{"compound": "SiSe", "space_group": "Cmc2_1, orthorhombic", "method": "r2SCAN+rVV10", "volume of the unit cell (8 atoms) [Å³]": 195.1, "volume per atom [Å³]": 24.39}
{"compound": "SrPtCu4", "space_group": "P-6m2, hexagonal", "method": "SevenNet-l3i5 (machine-learned potential)", "volume of the unit cell (Z = 1) [Å³]": 100.1, "volume per atom [Å³]": 16.68}
{"compound": "Ca2Au3Ga", "space_group": "Pmm2, orthorhombic", "method": "PET-OMAD-S (machine-learned potential)", "volume of the unit cell (Z = 1) [Å³]": 129.0}
{"compound": "Bi2NiO6", "space_group": "P-31m, trigonal", "method": "r2SCAN+U", "volume of the unit cell (9 atoms) [Å³]": 113.0}